Calculated properties

1. Ni2Pd3O8 (R-3m): r²SCAN+U cell volume (hexagonal axes, 39 atoms) 457.1 Å³
2. triclinic Hf2CrNaF11 (P-1): r²SCAN+U unit-cell volume (15 atoms) 215.7 Å³
3. NaCl-type NdN: DFT-PBEsol unit cell volume 133.4 Å³, number of atoms in the cell 8
4. monoclinic Nb4CaO8 (Cm): r²SCAN+rVV10 unit cell volume (Z = 6) 951.6 Å³, volume per atom 12.20 Å³
5. cubic BiAs3O6 (P2_13): DFT-HSE06 cell volume 774.0 Å³, number of formula units Z 4
6. tetragonal Co8Si (I4/mmm): DFT-r2SCAN cell volume 195.3 Å³, number of formula units Z 2
7. orthorhombic (CH3NH3)2HgBr4 (Cmce): HSE06+D3 cell volume V 1227 Å³, number of formula units Z 4
8. rhombohedral InGaO3 (R-3): SevenNet-0 (machine-learned potential) volume of the unit cell (hexagonal axes, 30 atoms) 347.9 Å³
9. Cu3Ag2Cd (Cmmm): DFT-PBEsol volume of the conventional unit cell 348.5 Å³, number of atoms in the cell 24
10. orthorhombic EuSrSi2Ge2 (Imm2): PET-OMat-S (machine-learned potential) unit cell volume (12 atoms) 281.4 Å³
11. tetragonal KMg4SbBi2 (P4/mmm): DFT-PBEsol unit cell volume 245.6 Å³, number of formula units Z 1
12. monoclinic Tl6Se2S (C2/m): HSE06+D3 unit cell volume (Z = 2) 520.9 Å³
13. hexagonal Cu2Ru3Ba (P6/mmm): DFT-HSE06 unit cell volume (Z = 1) 103.0 Å³, volume per atom 17.17 Å³
14. Y2Fe5Co12 (R-3m): DFT-r2SCAN volume of the unit cell (hexagonal axes, Z = 3) 737.0 Å³
15. rhombohedral Si2O3 (R-3c): DFT-r2SCAN unit cell volume (hexagonal axes) 457.2 Å³, number of atoms in the cell 30, volume per atom 15.24 Å³
16. trigonal NbSi7C8 (P3m1): PET-OMat-S (machine-learned potential) cell volume 175.6 Å³, number of atoms in the cell 16, volume per atom 10.97 Å³